When delafossite CuGaO2 in R-3m (element: Cu) is calculated with r²SCAN, harmonic, the upper-to-lower edge frequency ratio of the lowest phonon band gap (r2SCAN, 1 if no gap) is 1.11, the zero-point energy (r2SCAN) is 65.2 meV atom⁻¹, the r2SCAN phonon entropy Sph(298 K) is 81.6 J/(mol K), the copper phonon band centre ωav (r2SCAN) is 166 1/cm, the mean force constant of Cu (r2SCAN) is 169 N/m and the RMS displacement of Cu along one axis at 0 K (r2SCAN) is 0.0471 angstrom. As measured, it has a standard entropy of 83.3 J/(mol K) (298 K).
When RbZr2N3 in P-3m1 is calculated with r²SCAN, harmonic, the upper-to-lower edge frequency ratio of the lowest phonon band gap (r2SCAN, 1 if no gap) is 1, the zero-point energy (r2SCAN) is 59.7 meV atom⁻¹ and the r2SCAN phonon entropy Sph(298 K) is 130.8 J/(mol K).